We ran Boltzmann equation in r2SCAN on Ca2OS (Pmmn) and found that its off-diagonal share of κ_lat at room temperature with the r2SCAN meta-GGA is 3.70 %, its max/min LTC anisotropy at room temperature (DFT-r2SCAN + BTE) is 1.63, its r2SCAN BTE phonon thermal conductivity κ_ph in the direction of poorest heat conduction at room temperature is 5.29 W m-1 K-1, its mean fractional phonon linewidth ⟨Γ/ω⟩ at room temperature from r²SCAN is 1.6 % and its average lattice thermal conductivity at room temperature from the Boltzmann transport equation with r2SCAN is 6.77 W m-1 K-1. When BaSnSi3O9 (P-6c2) is calculated with Boltzmann equation in r2SCAN, the off-diagonal share of κ_lat at room temperature with the r2SCAN meta-GGA is 10.5 %, the max/min LTC anisotropy at room temperature (DFT-r2SCAN + BTE) is 1.56, the r2SCAN BTE phonon thermal conductivity κ_ph in the direction of poorest heat conduction at room temperature is 2.87 W m-1 K-1, the mean fractional phonon linewidth ⟨Γ/ω⟩ at room temperature from r²SCAN is 1.7 % and the average lattice thermal conductivity at room temperature from the Boltzmann transport equation with r2SCAN is 3.41 W m-1 K-1.